Calculated properties

DD-RSH-CAM predicts that Nb on Zr's site in HfZr3O8 in P1 (site 1a at 0.53 1.0 0.5) has a free-to-bound emission linewidth at 300 K (hole capture in charge state 0) of 0.72 eV.